At the RPBE level, Ni2Ge [Pnma] (slab: large) (remark: +0.28 eV on another face) shows an adsorption energy of H less that of Cl by RPBE of 0.76 eV.